{"formula": "LiNbCl6", "sg": "R-3", "case": "interstitial H, in the growth that favours it most", "xc": "r²SCAN+rVV10 with HSE06 band edges", "remark": "further charges may be stable; The perfect crystal gains by a distortion that a defect or a carrier set off in another calculation, so it is probably unstable at 0 K, and these numbers are for the undistorted form", "formation energy at the VBM for charge state +1 [eV]": -1.50, "formation energy at the VBM for charge state 0 [eV]": 0.89, "formation energy at the VBM for charge state -1 [eV]": 4.80}
{"formula": "β-CdP2", "sg": "P43212", "case": "Ge on P's site, site 8b at 0.19 0.71 0.43, in the growth that favours it most", "xc": "r²SCAN with HSE06 band edges", "formation energy at the VBM for charge state +1 [eV]": 0.73, "formation energy at the VBM for charge state 0 [eV]": 1.04, "formation energy at the VBM for charge state -1 [eV]": 1.83}
{"formula": "Ba2Li2SbAs", "sg": "P-6m2", "case": "point defect V_Sb, defect formation energy minimized over growth conditions", "xc": "r²SCAN+rVV10 with HSE06 band edges", "remark": "further charges may be stable", "formation energy at the VBM for charge state +3 [eV]": -0.55, "formation energy at the VBM for charge state +2 [eV]": -1.01, "formation energy at the VBM for charge state +1 [eV]": -0.64, "formation energy at the VBM for charge state 0 [eV]": 0.69}
{"formula": "CdCu2GeTeSe3", "sg": "Cm", "case": "point defect Pr_Cd, defect formation energy minimized over growth conditions", "xc": "r²SCAN+rVV10 with HSE06 band edges", "formation energy at the VBM for charge state +1 [eV]": 1.07, "formation energy at the VBM for charge state 0 [eV]": 1.86, "formation energy at the VBM for charge state -1 [eV]": 3.22}